NiMn(CO₃)₂ in #148, start: HSE06; G₀W₀@HSE06; E_g (G0W0/HSE06) 6.55 eV; smallest same-spin direct gap from G0W0 on top of HSE06 6.55 eV; CBM spin splitting ΔE_CBM (G₀W₀/HSE06) 0.59 eV; valence band edge spin splitting (HSE06+G0W0) 0.73 eV
CdCrF₄ in #14, start: HSE06; G₀W₀@HSE06; E_g (G0W0/HSE06) 3.97 eV; smallest same-spin direct gap from G0W0 on top of HSE06 3.97 eV; CBM spin splitting ΔE_CBM (G₀W₀/HSE06) 0.09 eV; valence band edge spin splitting (HSE06+G0W0) 4.63 eV
InVF3 in R-3, start: HSE06; G₀W₀@HSE06; E_g (G0W0/HSE06) 3.04 eV; smallest same-spin direct gap from G0W0 on top of HSE06 3.12 eV; CBM spin splitting ΔE_CBM (G₀W₀/HSE06) 0.00 eV; valence band edge spin splitting (HSE06+G0W0) 0.00 eV